Task: estimate the r²SCAN+rVV10 result for non-crystalline Ga19Se81 (remark: a learned potential made the glass).
Answer: vibrational entropy at 300 K 5.02 k_B per atom and zero-point energy 26.1 meV/atom